Computed values

Ba3V2Se8 [R-3m], electrons by HSE06 + spin-orbit coupling -> highest power factor normalised by the relaxation time at 300 K 13 ×10¹⁰ W/(m K² s), highest power factor normalised by the relaxation time at 600 K 15 ×10¹⁰ W/(m K² s), highest power factor normalised by the relaxation time at 900 K 15 ×10¹⁰ W/(m K² s)
ferroelectric orthorhombic ZrO₂, electrons by r2SCAN + spin-orbit coupling -> highest power factor normalised by the relaxation time at 300 K 30 ×10¹⁰ W/(m K² s), highest power factor normalised by the relaxation time at 600 K 52 ×10¹⁰ W/(m K² s), highest power factor normalised by the relaxation time at 900 K 62 ×10¹⁰ W/(m K² s)
Ba3Cu2Sc2O5S2 [I4/mmm], holes by r2SCAN + spin-orbit coupling -> highest power factor normalised by the relaxation time at 300 K 9.1 ×10¹⁰ W/(m K² s), highest power factor normalised by the relaxation time at 600 K 17 ×10¹⁰ W/(m K² s), highest power factor normalised by the relaxation time at 900 K 23 ×10¹⁰ W/(m K² s)
Bi₃CuS₅ [C2/m], holes by r2SCAN + spin-orbit coupling (remark: The undoped crystal's own electrons and holes change the coefficient by 10 μV/K or more up to 10¹⁹ per cm³ at 300 K, up to 10²⁰ at 600 K and up to 10²⁰ at 900 K, and the second set's often at heavier doping and lower temperature too. Those values, of which some even have their sign reversed, hang on the gap, and on giving electrons and holes the same relaxation time. r2SCAN usually makes a gap too narrow. HSE06 gives these bands a gap of 0.38 eV) -> highest power factor normalised by the relaxation time at 300 K 14 ×10¹⁰ W/(m K² s), highest power factor normalised by the relaxation time at 600 K 27 ×10¹⁰ W/(m K² s), highest power factor normalised by the relaxation time at 900 K 29 ×10¹⁰ W/(m K² s)
MgHgTe₂ [Pmn2₁], electrons by r2SCAN + spin-orbit coupling -> (PF/τ)_max (900 K, abs(S) ≥ 100 μV/K) 6.2 ×10¹⁰ W/(m K² s)
AsP₃ [Cm], holes by HSE06 + spin-orbit coupling -> highest power factor normalised by the relaxation time at 300 K 9.5 ×10¹⁰ W/(m K² s), highest power factor normalised by the relaxation time at 600 K 22 ×10¹⁰ W/(m K² s), highest power factor normalised by the relaxation time at 900 K 34 ×10¹⁰ W/(m K² s)
β-GaN, holes by HSE06 + spin-orbit coupling -> highest power factor normalised by the relaxation time at 300 K 22 ×10¹⁰ W/(m K² s), highest power factor normalised by the relaxation time at 600 K 60 ×10¹⁰ W/(m K² s), highest power factor normalised by the relaxation time at 900 K 100 ×10¹⁰ W/(m K² s)
AgScP2Se6 [P-31c], holes by r2SCAN + spin-orbit coupling -> highest power factor normalised by the relaxation time at 300 K 16 ×10¹⁰ W/(m K² s), highest power factor normalised by the relaxation time at 600 K 21 ×10¹⁰ W/(m K² s), highest power factor normalised by the relaxation time at 900 K 26 ×10¹⁰ W/(m K² s)